Computed values

With r²SCAN, we obtain for Sc8Ga2Si (C2/m) an electric field gradient V_zz at Ga of 4.54 ×10²¹ V/m², a (V_xx − V_yy)/V_zz at the Ga site of 0.15, a modulus of the gallium nuclear quadrupole coupling e²Qq/h of 18.8 MHz, a highest nuclear quadrupole resonance frequency of gallium of 9.43 MHz, an electric field gradient V_zz at Si of 1.16 ×10²¹ V/m² and a (V_xx − V_yy)/V_zz at the Si site of 0.93.